Calculated properties

r2SCAN run on Ga5PAs4 [I-4m2] finished: volume of the unit cell = 444.5 Å³, number of formula units Z = 2
r2SCAN run on La4Pd2In5 [P2/m] finished: unit cell volume = 302.7 Å³, number of formula units Z = 1, volume per atom = 27.52 Å³
r2SCAN run on BaZnGa [Imm2] finished: conventional cell volume (12 atoms) = 315.7 Å³
LDA run on D03 Mn3Si finished: unit cell volume = 166.6 Å³, number of atoms in the cell = 16
vdW-DF2 run on VS2 [R-3m] finished: cell volume (hexagonal axes, Z = 3) = 179.4 Å³
optB88-vdW run on Hf4B2GeZn [P-6m2] finished: conventional cell volume (8 atoms) = 138.8 Å³
r2SCAN run on WO3 [P6cc] finished: unit cell volume = 686.4 Å³, number of formula units Z = 12
HSE06 run on X2-Y2SiO5 [C2/c] finished: unit cell volume = 860.8 Å³, number of atoms in the cell = 64, volume per atom = 13.45 Å³